First-principles data

C<sub>10</sub>H<sub>18</sub>N<sub>8</sub>O<sub>14</sub>U (No. 2) by r2SCAN+rVV10 → C24 1.9 GPa, C25 2.1 GPa, C26 0.7 GPa, C34 1.9 GPa, C35 -1.1 GPa, C36 -1.4 GPa
(11-20) CuPdBaSi surface (No. 160), 8.4 Å slab by r2SCAN → calculated energy band gap 0.0 eV